| Compound | Space group | System | Functional | Remark | Result |
|---|---|---|---|---|---|
| Au12 Sn1 Zn3 | P4/mmm | - | GGA-PBEsol | - | volume per atom 16.8 A^3/atom |
| Y3Rh2AuZn3 | P-62m | - | r²SCAN | - | Y 4d PDOS at E_F (states/eV/Y atom) 0.67; Rh 4d PDOS at E_F (states/eV/Rh atom) 0.25; Au 5d PDOS at E_F (states/eV/Au atom) 0.047; Zn 3d PDOS at E_F (states/eV/Zn atom) 0.005 |
| chalcopyrite AISe | - | - | r²SCAN | - | Se rms vibrational amplitude per axis at 0 K 4.8 pm; Se rms vibrational amplitude per axis at 300 K 14.4 pm; Ag rms vibrational amplitude per axis at 0 K 5.8 pm; Ag rms vibrational amplitude per axis at 300 K 20.9 pm; In rms vibrational amplitude per axis at 0 K 4.4 pm; In rms vibrational amplitude per axis at 300 K 13.4 pm |
| Ge/Si0.1875Ge0.8125 on Si0.1875Ge0.8125(001) | - | - | HSE06+SOC | - | band offset CBM(Si0.1875Ge0.8125) − CBM(Ge) 0.0233 eV; band offset VBM(Ge) − VBM(Si0.1875Ge0.8125) 0.193 eV; theoretical band gap of Ge 0.710 eV; theoretical band gap of Si0.1875Ge0.8125 0.926 eV |
| scheelite-type lithium gadolinium tetrafluoride | - | - | rVV10 | - | volume per atom 12.7 A^3/atom |
| Mo5 Ta3 | P4/mmm | - | r2SCAN+D3(BJ)+SOC | - | density of states within about 0.2 eV of the Fermi energy 0.460 states/eV per atom |
| Fm-3m Ag(100) on Fm-3m BaO(100), fit 2 | - | - | r2SCAN+rVV10 with HSE06 band edges | this method failed a lab check: a barrier's change between two metals on one substrate | Φ_Bn 1.22 eV; Φ_Bp 2.01 eV |
| SiO2 (100) [I-42d] on top of CaPtO3 (010) [Cmcm] | - | - | r2SCAN+rVV10 with HSE06 band edges | - | band offset VBM(SiO2) − VBM(CaPtO3) -0.82 eV; band offset CBM(SiO2) − CBM(CaPtO3) 3.90 eV |
| C5 Nb1 Ta2 Ti2 | R3m | - | r²SCAN | - | elastic modulus c11 585 GPa; elastic modulus c12 150 GPa; elastic modulus c13 170 GPa; elastic modulus c33 552 GPa; elastic modulus c44 227 GPa; elastic modulus c14 24.0 GPa |
| Ag1 In1 Te3 Zn1 | Cm | - | HSE06+SOC | - | thermoelectric power of the undoped crystal along its lowest-resistivity direction at 600 K -164 uV/K; thermoelectric power of the undoped crystal along its lowest-resistivity direction at 900 K -114 uV/K; intrinsic Seebeck coefficient along the second most conductive axis at 600 K -552 uV/K; intrinsic Seebeck coefficient along the second most conductive axis at 900 K -377 uV/K; zero-doping Seebeck coefficient at 600 K in the third most conductive principal direction -738 uV/K; zero-doping Seebeck coefficient at 900 K in the third most conductive principal direction -513 uV/K |
| palladium(IV) oxide | Pnma | (130) face | r2SCAN+rVV10 | - | surface energy σ 1.42 J/m² |
| Mo5 W4 | I4/mmm | - | r²SCAN | - | ΔH_f 0.01 eV per atom |